DFT results

Q: What does HSE06 give for NbCo2Ga (Fm-3m)?
A: The net magnetic moment is 2.10 μB per formula unit.

Task: estimate the GGA-PBE result for hexagonal Li3Sb (P6_3/mmc, #194).
Answer: net moment per formula unit 0.00 μB

Task: estimate the r²SCAN+rVV10 result for Tl3Bi2UTe6 (C2/m).
Answer: magnetic moment 0.00 μB per formula unit

Task: estimate the r²SCAN result for Zr5Ge3 (P6_3/mcm, #193).
Answer: magnetic moment per formula unit 0.00 μB

Task: estimate the r²SCAN result for CoMn2V3 (P-3m1, #164).
Answer: total spin moment 1.97 μB/formula unit

Task: estimate the rev-vdW-DF2 result for Ca4O3 (R-3m, #166).
Answer: total magnetic moment 0.00 μB/formula unit

Q: What does rSCAN give for LiFeSbO4 (Pnma) (remark: not the ground state)?
A: The magnetic moment is 4.20 μB/formula unit.

Q: What does r²SCAN+rVV10 give for O3-TiLiS2 (remark: the magnetic order is undecided)?
A: The total magnetic moment is 0.94 μB/formula unit.

Q: What does GGA-PBEsol give for Pd4Fe5Cr (Cmmm, #65) (remark: doubtful; another spin order may be lower)?
A: The net moment is 10.84 μB per formula unit.

Task: estimate the r²SCAN result for FeAsS (P21212).
Answer: magnetic moment 0.00 μB per formula unit

Task: estimate the r²SCAN+rVV10 result for CsSiPTe (Cc).
Answer: net moment 0.00 μB per formula unit

Task: estimate the GAM result for Co2Fe2MnSc (Imm2, #44) (remark: another spin order may be lower).
Answer: total spin moment 11.69 μB/formula unit